Calculated properties

Formula & Space group & Functional & Total magnetic moment per atom [μB/atom] \\
\hline
NiPt3 & I4/mmm & PBEsol & 0.3 \\